DFT results

Rh2Si3Bi (space group P21/m) by r²SCAN → cell volume 208.7 Å³, number of atoms in the cell 12
NiCoRu2Sr4Si4 (space group Fmm2) by MACE-MPA-0 (machine-learned potential) → volume of the conventional unit cell 1151 Å³, number of formula units Z 4, volume per atom 23.97 Å³
Ni2FeB (space group Pnma) by GGA-PBEsol → unit-cell volume 148.6 Å³, number of formula units Z 4, volume per atom 9.286 Å³
Bi3AuCu2Sr6 (space group Immm) by HSE → cell volume (24 atoms) 762.6 Å³
K4Ta6O17 (space group Cmmm) by r²SCAN → conventional cell volume (Z = 2) 710.1 Å³
RuWTaTi (space group P4mm) by r²SCAN → unit cell volume (Z = 1) 62.91 Å³
ZrLiSe2Cl (space group P-3m1) by r2SCAN+rVV10 → unit cell volume 234.2 Å³, number of formula units Z 2
Ir6MoTi5 (space group Pm) by GGA-PBEsol → volume of the unit cell (12 atoms) 176.2 Å³
Hf4SrBa3O12 (space group Amm2) by GGA-PBEsol → cell volume 566.2 Å³, number of formula units Z 2
InPd2Ni2Au2Ge (space group P3m1) by GGA-PBEsol → cell volume (16 atoms) 244.1 Å³
AlInO3 (space group P6_3/mmc) by MACE-MPA-0+D3(BJ) (machine-learned potential) → unit-cell volume (Z = 2) 110.3 Å³
InNiPd (space group P4/nmm) by GGA-PBEsol → volume of the conventional unit cell (6 atoms) 93.69 Å³